DFT results

| Crystal | Symmetry | Method | net magnetic moment per f.u. [Bohr magnetons] |
|---|---|---|---|
| Zn2PbO4 | Imma, no. 74 | r2SCAN meta-GGA | 0.00 |